Co3Pd in P4/mmm, No. 123, substitutional Ir on the Pd site, on 1 of 8 sublattice sites / GGA-PBEsol / electronic DOS in a window of about ±0.4 eV centered on the Fermi energy 1.127 states/eV per atom / DOS spin polarization near E_F -58.53 % / net μ_spin per cell 43.3 Bohr magnetons / maximum atom-resolved spin moment 1.796 Bohr magnetons
Y6FeIn2 in P-62m, No. 189 / GGA-PBEsol / electronic DOS in a window of about ±0.4 eV centered on the Fermi energy 1.260 states/eV per atom / maximum atom-resolved spin moment 0.187 Bohr magnetons
Mn2Zn5Ga in Pbam, No. 55, substitutional Hg on the Ga site, on 1 of 4 sublattice sites / LDA / electronic DOS in a window of about ±0.4 eV centered on the Fermi energy 0.471 states/eV per atom / DOS spin polarization near E_F -21.04 % / net μ_spin per cell 21.49 Bohr magnetons / maximum atom-resolved spin moment 3.073 Bohr magnetons
TaMo3Se7Te in P3m1, at 3 GPa / rSCAN / electronic DOS in a window of about ±0.4 eV centered on the Fermi energy 0.216 states/eV per atom